LDA+SOC run on MnCo2Al4 (space group R-3m) (remark: other calculations of this phase find no net moment) finished: net magnetic moment = 2.95 μB per formula unit